First-principles data

* monoclinic YSc₅Sb₆ [#12]: r2SCAN+rVV10 Fermi-level DOS projected onto Y 4d orbitals (per eV per Y atom) 0.18, Fermi-level DOS projected onto Sc 3d orbitals (per eV per Sc atom) 0.19, Fermi-level DOS projected onto Sb 5s orbitals (per eV per Sb atom) 0.001, Fermi-level DOS projected onto Sb 5p orbitals (per eV per Sb atom) 0.082
* hexagonal MnAu₃Zn₅ [#193]: r²SCAN Fermi-level DOS projected onto Mn 3d orbitals (per eV per Mn atom) 0.39, Fermi-level DOS projected onto Au 5d orbitals (per eV per Au atom) 0.039, Fermi-level DOS projected onto Zn 3d orbitals (per eV per Zn atom) 0.004